First-principles data

In₃AlScYTe₆ in C2, #5, C2-ordered, unlike-pair fraction 53% by BEEF-vdW (remark: doubtful: it includes the strain energy of another functional's geometry) => energy relative to the C2 order with 40% unlike pairs 61.65 meV/atom